DFT results

Formula & Space group & Theory & V/N [A^3/atom] \\
\hline
Ca1 Mn2 O5 S2 Sr3 & I-4m2 & r2SCAN meta-GGA & 17 \\